First-principles data

With r2SCAN+rVV10, we obtain for GaAl2P3 (Cc) a volumetric mass density of 2.95 g/cm3, an energy relative to competing phases of 3 meV per atom and an E_coh per atom of 4.18 eV/atom.

Calculations on Ag2AlCa (Pnma) with r²SCAN yield a main component Vzz of the EFG tensor at Ca of 1.42 ×10²¹ V/m², an asymmetry parameter of the electric field gradient at Ca of 0.70, an absolute value of the nuclear quadrupole coupling constant of calcium of 1.40 MHz, a highest Ca NQR frequency of 0.284 MHz, a main component Vzz of the EFG tensor at Ag of -9.06 ×10²¹ V/m² and an asymmetry parameter of the electric field gradient at Ag of 0.82.

With r²SCAN, we obtain for CoV3Zr2 (R-3m) an ε2^inter(0.5 eV) of 89, an ε2^inter(0.75 eV) of 67, an ε2^inter(1 eV) of 57, an ε2^inter(1.25 eV) of 55, an ε2^inter(1.5 eV) of 52 and an ε2^inter(2 eV) of 27.

With r2SCAN+rVV10, we obtain for C14H14F3NO2 (P-1) an electron band mass of 7.80 m0.

With r²SCAN, we obtain for IrMn2RuSi2Ti2 (P-4m2) a main component Vzz of the EFG tensor at Si of -0.52 ×10²¹ V/m² and an asymmetry parameter of the electric field gradient at Si of 0.91.

Calculations on AgF2 (Immm) (+3% biaxial strain in the (010) plane) with HSE06+D3(BJ) (remark: doubtful: the run may have ended in a false, metastable or unconverged electronic or spin state) yield a DOS near EF (about ±0.2 eV) of 0.150 states/eV per atom.

With r²SCAN, we obtain for Er2SiO4S (Cmce) an elastic stiffness C44 of 66.2 GPa, an elastic stiffness C55 of 59.9 GPa and an elastic stiffness C66 of 56.4 GPa.

Calculations on Al2CaSe4 (I-4) with HSE06 (remark: without LO-TO splitting) yield a highest optical phonon frequency at Γ of 395 cm⁻¹.